Compound  Space group  System  Theory  Cleavage energy [J/m^2]
hexagonal gallium monotelluride  -  atomically thin sheet, 4 ML  PBE+D3(BJ)  0.31
alpha-plumbous oxide  P4/nmm, tetragonal  atomically thin sheet, 2 ML  DFT (LDA)  0.33
ZrSe3 (zirconium triselenide)  P21/m, monoclinic  atomically thin sheet, 1-layer slab  r2SCAN+D3(BJ)  0.36
r-BN  R3m  sheet, 2 layers  vdW-DF2  0.45
GeSiP2  Cm, monoclinic  atomically thin sheet, 1-layer slab  PET-OMat-S+D3(BJ) (machine-learned potential)  0.33
HfSTe  P3m1, trigonal  atomically thin sheet, 1-layer slab  PBE+D3(BJ)  0.43
YSbI6  R3, rhombohedral  atomically thin sheet, 2 ML  PET-OMat-S+D3(BJ) (machine-learned potential)  0.21
MoSTe  P63mc, hexagonal  atomically thin sheet, 1-layer slab  DFT (LDA)  0.41
CuClBr  Cm, monoclinic  atomically thin sheet, 1-layer slab  PBE+D3(BJ)  0.28
vanadium tin selenide VSnSe4  P2/m, monoclinic  atomically thin sheet, 2 ML  PBE+D3(BJ)  0.48
palladium niobium sulfide PdNb2S6  C2/m, monoclinic  atomically thin sheet, 2 ML  PBE+D3(BJ)  0.54
SbAsP2  P1, triclinic  atomically thin sheet, 2 ML  SevenNet-l3i5+D3(BJ) (machine-learned potential)  0.76
SnCuO2  P4mm  sheet, 4 layers  PBE+D3(BJ)  0.40
GeBi2Te4  R3m  sheet, 1 layer  rVV10  0.47
CdI2-type platinic oxide  -  atomically thin sheet, 3 ML  vdW-DF-C09  0.65
PtSSe  P21/m, monoclinic  atomically thin sheet, 3 ML  PBE+D3(BJ)  0.65
As2Se3 (diarsenic triselenide)  C2/m, monoclinic  atomically thin sheet, 1-layer slab  DFT (LDA)  0.34
BiSbTe3  R3m, rhombohedral  atomically thin sheet, 1-layer slab  SevenNet-l3i5+D3(BJ) (machine-learned potential)  0.45
1T-tantalum disulphide  P-3m1, trigonal  atomically thin sheet, 1-layer slab  PBE+D3(BJ)  0.58
InSbSeTe2  R3m, rhombohedral  atomically thin sheet, 1-layer slab  PET-MAD-S 1.6+D3(BJ) (machine-learned potential)  0.38
Sb4Se3Te3  Cm, monoclinic  atomically thin sheet, 1-layer slab  r2SCAN+D3(BJ)  0.31
SnBiSbTe4  R3m, rhombohedral  atomically thin sheet, 1-layer slab  DFT (LDA)  0.34
Hf4ZrSe10  C2/m  sheet, 1 layer  MACE-MPA-0+D3(BJ) (machine-learned potential)  0.43
I-copper tungsten sulfide  -  atomically thin sheet, 4 ML  PET-OMAD-S+D3(BJ) (machine-learned potential)  0.62